Computed values

* rock-salt cesium bromide [Fm-3m]: MACE-MPA-0 (machine-learned potential) unit cell volume (Z = 4) 395.2 Å³
* monoclinic BaLi3P2 [C2/m]: r²SCAN+rVV10 unit cell volume 467.5 Å³, number of atoms in the cell 24, volume per atom 19.48 Å³
* WPt3 [P63/mmc]: PET-OMat-S (machine-learned potential) unit-cell volume (8 atoms) 124.8 Å³
* tetragonal silicon tetrafluoride [I4/mmm]: optB86b-vdW unit cell volume 110.5 Å³, number of atoms in the cell 10, volume per atom 11.05 Å³
* tetragonal SnZnBeSiAs4 [I-4]: PET-MAD-S 1.6+D3(BJ) (machine-learned potential) unit-cell volume 345.2 Å³, number of atoms in the cell 16
* orthorhombic Ti2Ba3O7 [Fmm2]: DFT (r2SCAN) volume of the conventional unit cell (Z = 4) 691.7 Å³
* monoclinic LiIrS2O8 [C2/m]: DFT (r2SCAN) unit-cell volume (24 atoms) 267.4 Å³
* rhombohedral Sb [R-3m]: DFT (LDA) unit-cell volume (hexagonal axes, 6 atoms) 173.3 Å³
* tetragonal magnesium gallium selenide [P-42m]: AM05 unit cell volume (7 atoms) 177.2 Å³
* rhombohedral Nb2Ta2Hf3N7 [R3m]: PET-OMAD-S (machine-learned potential) cell volume V (hexagonal axes, Z = 3) 455.3 Å³, volume per atom 10.84 Å³
* PdPt2 [P-3m1]: DFT-PBEsol cell volume 44.47 Å³, number of formula units Z 1, volume per atom 14.82 Å³
* chalcopyrite CuAlSe2 [I-42d]: hybrid DFT (HSE06) unit cell volume 350.9 Å³, number of formula units Z 4, volume per atom 21.93 Å³
* monoclinic CeK2Cl8 [C2/m]: r²SCAN+rVV10 volume of the unit cell 724.2 Å³, number of formula units Z 2
* rhombohedral CuK5As2 [R-3m]: DFT (r2SCAN) unit cell volume (hexagonal axes) 739.3 Å³, number of formula units Z 3
* Sc4CN [P2/m]: DFT (r2SCAN) cell volume V 101.8 Å³, number of atoms in the cell 6
* Ba2PtAu [Amm2]: N12 cell volume (8 atoms) 248.8 Å³